Computed values

K2ThSeS2 (C2/m, no. 12), substitutional N impurity at the Se site by DFT-HSE06 => ε(2+/+) − Ev 0.49 eV, Ec − ε(2+/+) 3.17 eV, ε(+/-) − Ev 1.31 eV, Ec − ε(+/-) 2.35 eV
c-silicon, defect pair of Se on a lattice site and S on a lattice site by DFT-HSE06 => ε(2+/+) − Ev 0.77 eV, Ec − ε(2+/+) 0.37 eV, ε(+/0) − Ev 1.01 eV, Ec − ε(+/0) 0.13 eV
monoclinic aluminum niobate (C2/m, no. 12), Nb on the Al site by DFT-HSE06 => ε(-/2-) − Ev 4.54 eV, Ec − ε(-/2-) 0.13 eV
beta-silicon nitride (P6_3/m, no. 176), defect pair of a Si vacancy and a substitutional P impurity at the Si site by DFT-r2SCAN (remark: the host may rearrange around P_Si–v_Si(-2); P_Si–v_Si can rearrange into a lower defect) => ε(2-/3-) − Ev 2.24 eV
diamond-cubic Ge (Fd-3m), C on Ge's site next to C on Ge's site by DFT-r2SCAN => ε(0/-) − Ev 0.19 eV, ε(-/2-) − Ev 0.45 eV, ε(2-/3-) − Ev 0.49 eV
CuInSiS4 (I-4), N on S's site by DFT-HSE06 => ε(0/-) − Ev 1.04 eV, Ec − ε(0/-) 1.68 eV
NaLaGa4S8 (Fddd, no. 70), substitutional Mg impurity at the Na site by r2SCAN with HSE06 band edges => ε(+/0) − Ev 3.13 eV, Ec − ε(+/0) 0.10 eV
Cu2InAlSe4 (I-4, no. 82), substitutional Sn impurity at the In site by r2SCAN with HSE06 band edges => ε(+/0) − Ev 1.08 eV, Ec − ε(+/0) 0.39 eV, ε(0/-) − Ev 1.46 eV, Ec − ε(0/-) 0.00 eV
Hg2CdZnS4 (I-42m, no. 121), substitutional F impurity at the S site by r2SCAN with HSE06 band edges (remark: further charges may be stable) => ε(+/-) − Ev 1.31 eV, Ec − ε(+/-) 0.05 eV
3C-SiC (F-43m), O on C's site by r2SCAN with HSE06 band edges (remark: further charges may be stable) => ε(2+/+) − Ev 1.93 eV, Ec − ε(2+/+) 0.30 eV
2H-WSe2 (P63/mmc), vacancy of W next to a vacancy of W by DFT-r2SCAN (remark: v_W–v_W(-3) may not be converged) => ε(2-/3-) − Ev 1.17 eV
Ca3Ge2P4 (P21/c), Se on P's site, site 4e at 0.0 0.56 0.75 by DD-RSH-CAM => ε(+/0) − Ev 1.43 eV, Ec − ε(+/0) 0.04 eV, ε(0/-) − Ev 1.46 eV, Ec − ε(0/-) 0.01 eV